First-principles data

crystal & space group & method & spectral position of the reflectivity minimum [nm] & reflectance at the local minimum of the reflection spectrum [%] \\
\hline
AsV$_{5}$ & Cmmm & r2SCAN & 580 & 53 \\
BaCa$_{2}$Mg$_{2}$ & P4/mbm & r2SCAN & 420 & 46 \\
Ga$_{4}$Mg$_{5}$Pd & P4/mmm & r2SCAN & 450 & 59 \\
RuSiSm & P4/nmm & r2SCAN & 620 & 40 \\
AcRh$_{3}$Sn$_{2}$ & P6/mmm & r2SCAN & 500 & 40 \\
GdMgAg2 & Fm-3m & r2SCAN & 390 & 33 \\
AgInMg$_{2}$ & I4/mmm & r2SCAN & 720 & 75 \\
LuIrSn & P-62m & r2SCAN & 640 & 35 \\
AlMg$_{2}$Ni$_{3}$ & P6$_{3}$/mmc & r2SCAN & 430 & 43 \\
Au$_{5}$Ba$_{2}$Si$_{2}$ & P4/mmm & r2SCAN & 450 & 35 \\
NpPtPH & P3m1 & r2SCAN & 520 & 37 \\
As$_{3}$Ra & C2/m & r2SCAN+rVV10 & 480 & 35 \\